First-principles data

Crystal & Symmetry & Theory & Fröhlich coupling α of the more strongly coupled carrier \\
\hline
K$_{2}$PdF$_{4}$ (potassium tetrafluoropalladate(II)) & P4/mmm & PBEsol's bands and phonons, by Fröhlich's formula & 8.4 \\